Q: What does LAK give for BAl3As2P2 [Pm, monoclinic]?
A: The unit cell volume (8 atoms) is 156.9 Å³.

Q: What does r2SCAN give for Hg(OH)F [P212121]?
A: The unit cell volume is 204.3 Å³, the number of atoms in the cell is 16 and the volume per atom is 12.77 Å³.

Task: estimate the r2SCAN result for Mg4Hg2SSe5 [Cm, monoclinic].
Answer: cell volume 640.3 Å³ and number of formula units Z 2

Task: estimate the HSE12 result for Ga2N [P6_3mc, hexagonal].
Answer: cell volume V 73.92 Å³ and number of formula units Z 2

Task: estimate the r²SCAN+rVV10 result for In2AgAsTe2 [I-4m2, tetragonal].
Answer: cell volume V 378.8 Å³, number of formula units Z 2 and volume per atom 31.57 Å³

Task: estimate the PET-OMAD-S (machine-learned potential) result for SnSi [R-3m, rhombohedral].
Answer: cell volume (hexagonal axes) 318.0 Å³ and number of atoms in the cell 12

Task: estimate the RPBE result for smithsonite (ZnCO3) [R-3c].
Answer: unit cell volume (hexagonal axes, Z = 6) 304.9 Å³

Task: estimate the PBEsol result for TiAg2Pt [P4/mmm].
Answer: volume of the unit cell (4 atoms) 64.28 Å³

Q: What does SevenNet-l3i5 (machine-learned potential) give for Cd4SSeTe2 [P4/mmm, tetragonal]?
A: The cell volume (8 atoms) is 205.3 Å³.

Task: estimate the PBE result for Li2Na2TeSe3 [P3m1, trigonal].
Answer: conventional cell volume 195.6 Å³ and number of atoms in the cell 8

Task: estimate the PBEsol result for SnCdPbTe3 [P3m1, trigonal].
Answer: unit cell volume (6 atoms) 182.6 Å³ and volume per atom 30.43 Å³

Q: What does BEEF-vdW give for PtSe2 [P-3m1, trigonal]?
A: The unit cell volume is 73.83 Å³, the number of atoms in the cell is 3 and the volume per atom is 24.61 Å³.